DFT (r2SCAN) gives the (0001) surface of Fe2Al (space group P-3m1) (ending in half a plane of Al over Fe) a sphere-integrated magnetic moment of the topmost iron atoms of 2.76 μB.
r2SCAN+SOC predicts that tetragonal AuPdRhV (space group P4mm) has a MAE/V of -0.23 MJ/m³ and an anisotropy energy E$_{ani}$ of -0.087 meV per magnetic atom.
DFT (r2SCAN) gives monoclinic Sn$_{4}$In$_{3}$Ag$_{2}$ (space group C2/m) a worst-axis ρ$_{0λ}$ of 14.9 ×10⁻¹⁶ Ω m².
HISS gives wurtzite ZnO (space group P6$_{3}$mc) (-0.5% strain applied along the [1$\bar{1}$00] axis) a frequency of the lowest Γ-point optical mode (negative values denote imaginary frequencies) of 102.9 cm⁻¹.
r2SCAN+U predicts that the (100) face of orthorhombic MnFeP$_{2}$O$_{8}$ (space group Pmn2$_{1}$) (top layer 2 O, then MnFeP$_{2}$O$_{4}$) has a γ$_{surf}$ of 0.41 J m⁻².
DFT (r2SCAN) gives trigonal Pa$_{2}$CH$_{2}$ (space group P$\bar{3}$m1) an ε$_{2}$ at 0.5 eV excluding the intraband (Drude) term of 49, an ε$_{2}$ at 0.75 eV excluding the intraband (Drude) term of 35, an ε$_{2}$ at 1 eV excluding the intraband (Drude) term of 27, an ε$_{2}$ at 1.25 eV excluding the intraband (Drude) term of 18, an ε$_{2}$ at 1.5 eV excluding the intraband (Drude) term of 15 and an ε$_{2}$ at 2 eV excluding the intraband (Drude) term of 11.
DFT (r2SCAN) predicts that tetragonal Ga$_{7}$MgCa$_{2}$ (space group P$\bar{4}$m2) has an absorption cross section per unit volume of a small sphere in water from 400 to 700 nm of 9.8 μm²/μm³ and an absorption cross section per unit volume of a small sphere in water from 700 to 1350 nm of 5.1 μm²/μm³.
DFT (r2SCAN) predicts that monoclinic InPt$_{2}$Mg$_{8}$ (space group C2/m) has an absorption cross section per unit volume of a small sphere in water from 400 to 700 nm of 16 μm²/μm³ and an absorption cross section per unit volume of a small sphere in water from 700 to 1350 nm of 3.4 μm²/μm³.
r2SCAN+rVV10 predicts that monoclinic SrSiS$_{3}$ (space group P2$_{1}$/c) has a hole effective mass m$_{h}$* at 2° from the (001) normal of 3.3 m_0, a m$_{h}$* (∥ b) of 3.4 m_0 and a m* of holes at 2° from the a-axis of 8.3 m_0.
r2SCAN+rVV10 predicts that Al2Te3 (space group Imm2) has a ΔE$_{f}$ of -0.52 eV per atom. When Al2Te3 (phase not stated) is measured, the formation enthalpy is -76.2 kcal/mol (298 K, calorimetry).
r2SCANh gives pyrite-type RuS$_{2}$ (space group Pa$\bar{3}$) a theoretical bandgap energy of 1.69 eV. In the lab, it shows a band gap of 1.3 eV (indirect).
r2SCAN+U gives cubic Pu$_{3}$PdK$_{4}$O$_{12}$ (space group Im$\bar{3}$m) a volume magnetization μ$_{0M}$ of 0.31 T.